DFT results

Sr₃GaSb₃ (Cmce) by r²SCAN+rVV10 → number of 4s electrons per gallium atom in filled states 1.2, occupied Ga 4s band centre relative to the VBM -7.15 eV, number of 4p electrons per gallium atom in filled states 2.2, number of 5s electrons per antimony atom in filled states 1.7, occupied Sb 5s band centre relative to the VBM -8.63 eV, number of 5p electrons per antimony atom in filled states 4.4
TiFePt14 (P4/mmm) by r2SCAN meta-GGA → number of 3d electrons per titanium atom in filled states 2.7, band center ε_3d − EF of occupied Ti states -3.05 eV, number of 3d electrons per iron atom in filled states 6.3, band center ε_3d − EF of occupied Fe states -4.07 eV, number of 5d electrons per platinum atom in filled states 8.9, band center ε_5d − EF of occupied Pt states -3.51 eV
GaPaCl5 (C2/c) by r²SCAN+rVV10 → number of 3p electrons per chlorine atom in filled states 5.3, occupied Cl 3p band centre relative to the VBM -4.05 eV
Zr(C2O4)(OH)2 (C2/c) by r2SCAN meta-GGA → number of 4d electrons per zirconium atom in filled states 1.7, occupied Zr 4d band centre relative to the VBM -3.69 eV, number of 1s electrons per hydrogen atom in filled states 0.3, occupied H 1s band centre relative to the VBM -5.61 eV, number of 2p electrons per carbon atom in filled states 1.9, occupied C 2p band centre relative to the VBM -6.35 eV
orthorhombic RbH₂AsO₄ by r2SCAN meta-GGA → number of 4p electrons per rubidium atom in filled states 6.0, occupied Rb 4p band centre relative to the VBM -7.82 eV, number of 1s electrons per hydrogen atom in filled states 0.4, occupied H 1s band centre relative to the VBM -6.26 eV, number of 4s electrons per arsenic atom in filled states 0.6, occupied As 4s band centre relative to the VBM -8.27 eV
Ag₂PdIrF₈ (P1̄) by r2SCAN meta-GGA → number of 2p electrons per fluorine atom in filled states 5.6, occupied F 2p band centre relative to the VBM -4.97 eV
HgNpGeI₆ (P312) by r²SCAN+rVV10 → number of 5d electrons per mercury atom in filled states 10, occupied Hg 5d band centre relative to the VBM -5.16 eV, number of 6d electrons per neptunium atom in filled states 2.3, number of 5f electrons per neptunium atom in filled states 4.0, occupied Np 5f band centre relative to the VBM -1.71 eV, number of 4s electrons per germanium atom in filled states 2.0
molybdenum disulfide (MoS₂) (P6₃/mmc) by r²SCAN+rVV10 → number of 4d electrons per molybdenum atom in filled states 5.1, occupied Mo 4d band centre relative to the VBM -3.45 eV, number of 3p electrons per sulfur atom in filled states 4.3, occupied S 3p band centre relative to the VBM -3.66 eV
Sc₂Zn₁₅Al₂ (R3̄m) by r2SCAN meta-GGA → number of 3d electrons per scandium atom in filled states 2.4, band center ε_3d − EF of occupied Sc states -1.81 eV, number of 3d electrons per zinc atom in filled states 10, band center ε_3d − EF of occupied Zn states -8.12 eV, number of 3p electrons per aluminum atom in filled states 3.3, band center ε_3p − EF of occupied Al states -4.16 eV
Sc₅HfAl₂ (Pbam) by r2SCAN meta-GGA → number of 3d electrons per scandium atom in filled states 1.9, band center ε_3d − EF of occupied Sc states -1.20 eV, number of 5d electrons per hafnium atom in filled states 3.1, band center ε_5d − EF of occupied Hf states -1.44 eV, number of 3p electrons per aluminum atom in filled states 2.7, band center ε_3p − EF of occupied Al states -2.02 eV
Na₄Ra₃Sb₄ (Immm) by r²SCAN+rVV10 → number of 5s electrons per antimony atom in filled states 1.8, occupied Sb 5s band centre relative to the VBM -8.23 eV, number of 5p electrons per antimony atom in filled states 4.6, occupied Sb 5p band centre relative to the VBM -1.40 eV
SrGa₄Te₇ (Pmn2₁) by r²SCAN+rVV10 → number of 4s electrons per gallium atom in filled states 1.1, occupied Ga 4s band centre relative to the VBM -6.86 eV, number of 4p electrons per gallium atom in filled states 1.9, number of 5s electrons per tellurium atom in filled states 1.7, occupied Te 5s band centre relative to the VBM -10.62 eV, number of 5p electrons per tellurium atom in filled states 4.4
Ag2Te2S (C2/m) by r²SCAN+rVV10 → number of 3p electrons per sulfur atom in filled states 4.6, band center ε_3p − EF of occupied S states -3.89 eV
SrCu2Ge2 (P4/nmm) by r2SCAN meta-GGA → number of 3d electrons per copper atom in filled states 9.7, band center ε_3d − EF of occupied Cu states -3.31 eV, number of 4s electrons per germanium atom in filled states 1.6, band center ε_4s − EF of occupied Ge states -8.43 eV, number of 4p electrons per germanium atom in filled states 3.4, band center ε_4p − EF of occupied Ge states -2.77 eV
Sc₅MgIn₆ (Immm) by r2SCAN meta-GGA → number of 3d electrons per scandium atom in filled states 1.9, band center ε_3d − EF of occupied Sc states -1.46 eV, number of 5s electrons per indium atom in filled states 1.2, band center ε_5s − EF of occupied In states -5.89 eV, number of 5p electrons per indium atom in filled states 2.5, band center ε_5p − EF of occupied In states -2.64 eV
TmMn₆Ge₆ (P6/mmm) by r2SCAN meta-GGA → number of 5d electrons per thulium atom in filled states 2.5, band center ε_5d − EF of occupied Tm states -3.22 eV, number of 3d electrons per manganese atom in filled states 5.9, band center ε_3d − EF of occupied Mn states -2.08 eV, number of 4s electrons per germanium atom in filled states 1.4, band center ε_4s − EF of occupied Ge states -8.99 eV
Ni₈ZnGe₂ (Immm) by r2SCAN meta-GGA → number of 4p electrons per germanium atom in filled states 3.2, band center ε_4p − EF of occupied Ge states -4.59 eV
C₈H₈S₄ (P2₁/c) by r²SCAN+rVV10 → number of 2p electrons per carbon atom in filled states 3.1, number of 1s electrons per hydrogen atom in filled states 0.7, occupied H 1s band centre relative to the VBM -5.26 eV, number of 3p electrons per sulfur atom in filled states 4.0, occupied S 3p band centre relative to the VBM -3.79 eV
Na₃Cu₃P₂ (R3̄m) by r2SCAN meta-GGA → number of 3d electrons per copper atom in filled states 9.8, occupied Cu 3d band centre relative to the VBM -2.85 eV, number of 3p electrons per phosphorus atom in filled states 4.5, occupied P 3p band centre relative to the VBM -2.69 eV
NiAuSe₂ (R3̄m) by r2SCAN meta-GGA → number of 3d electrons per nickel atom in filled states 8.6, band center ε_3d − EF of occupied Ni states -2.63 eV, number of 5d electrons per gold atom in filled states 9.6, band center ε_5d − EF of occupied Au states -3.35 eV, number of 4p electrons per selenium atom in filled states 4.5, band center ε_4p − EF of occupied Se states -3.72 eV
ZnTeF₆ (R3̄) by r2SCAN meta-GGA → number of 3d electrons per zinc atom in filled states 9.9, occupied Zn 3d band centre relative to the VBM -4.24 eV, number of 5s electrons per tellurium atom in filled states 1.8, occupied Te 5s band centre relative to the VBM -8.14 eV, number of 5p electrons per tellurium atom in filled states 1.3, occupied Te 5p band centre relative to the VBM -6.38 eV
DyRuAsO (P4/nmm) by r2SCAN meta-GGA → number of 4p electrons per arsenic atom in filled states 3.5, band center ε_4p − EF of occupied As states -4.06 eV, number of 2p electrons per oxygen atom in filled states 4.9, band center ε_2p − EF of occupied O states -4.55 eV
MgAuAs (F-43m) by r2SCAN meta-GGA → number of 5d electrons per gold atom in filled states 9.6, band center ε_5d − EF of occupied Au states -5.92 eV, number of 4s electrons per arsenic atom in filled states 1.8, band center ε_4s − EF of occupied As states -11.70 eV, number of 4p electrons per arsenic atom in filled states 4.3, band center ε_4p − EF of occupied As states -3.97 eV
C₁₀H₁₄CoN₈O₂ (P1̄) by r²SCAN+rVV10 → number of 3d electrons per cobalt atom in filled states 7.2, occupied Co 3d band centre relative to the VBM -1.93 eV, number of 2p electrons per carbon atom in filled states 2.4, occupied C 2p band centre relative to the VBM -5.94 eV, number of 2p electrons per oxygen atom in filled states 4.7, occupied O 2p band centre relative to the VBM -4.59 eV